Calculated properties

Q: What does r2SCAN+rVV10 give for monoclinic RbAm₂SbS₈ (Cm, monoclinic)?
A: The ħω_p is 0.68 eV, the Fermi velocity vF (rms) is 1.17 ×10⁵ m/s, the figure of merit ρ0λ is 142 ×10⁻¹⁶ Ω m², the lowest plasma frequency ωp is 0.35 eV, the largest principal plasma frequency is 0.84 eV and the resistivity × MFP along the best axis is 96.6 ×10⁻¹⁶ Ω m².

Q: What does r2SCAN give for Y2Pt9Sb (P4/mmm)?
A: The ħω_p is 3.03 eV, the Fermi velocity vF (rms) is 3.61 ×10⁵ m/s, the figure of merit ρ0λ is 22.4 ×10⁻¹⁶ Ω m², the lowest plasma frequency ωp is 2.88 eV, the largest principal plasma frequency is 3.10 eV and the resistivity × MFP along the best axis is 21.9 ×10⁻¹⁶ Ω m².